According to PBEsol, Co₂GeMn (Fm3̄m) ((001) in-plane biaxial strain of -3%) has a lowest q = 0 optical phonon frequency ν_opt (minus sign if imaginary) of 219.6 cm^-1. At the r2SCAN level, CuHfNi (Cmcm) shows a number of electrons in occupied 5d states per Hf atom of 3.2, an occupied Hf 5d band centre relative to EF of -2.60 eV, a number of electrons in occupied 3d states per Ni atom of 8.8, an occupied Ni 3d band centre relative to EF of -2.37 eV, a number of electrons in occupied 3d states per Cu atom of 9.7 and an occupied Cu 3d band centre relative to EF of -3.31 eV. At the r2SCAN level, Ag₂BaGeS₃Te (P1) (remark: signs depend on the cell's orientation) shows a frequency-doubling coefficient d12 of 10.6 pm/V, a frequency-doubling coefficient d16 of -3.55 pm/V, a frequency-doubling coefficient d14 of -2.97 pm/V and a frequency-doubling coefficient d13 of 1.09 pm/V. According to HSE06, AcGaLa₂N₄ (Cmcm) has a calculated band-gap energy of 1.23 eV. According to r2SCAN, Tm2Fe2Si2C (C2/m) has an E_f of -0.64 eV atom⁻¹. According to HSE06, the (0 0 1) surface plane of Se₂Te (C2/m) (half a plane of Te termination above Se, from the bulk band edges) has a surface electron affinity χ of 3.67 eV. According to r2SCAN+rVV10, TiAl(101) on RuO2(100) (rutile structure) (remark: the interface didn't stay intact; this method failed its lab check) has an interfacial work of separation of 6.04 J/m2, a W_adh (upper limit 2 × metal surface energy) of 4.09 J/m2 and an angle of contact of 0 degrees. According to r2SCAN+rVV10, Cs₂GeTe₄ (Pnma) has a crystallographic density Dx of 5.09 g cm⁻³, a decomposition energy (negative if stable) of -11 meV/atom and an E_coh per atom of 2.96 eV atom⁻¹. When Cs2GeTe4 (orthorhombic) is measured, the density is 5.06 g/cm³ (single crystal, X-ray density from lattice parameters).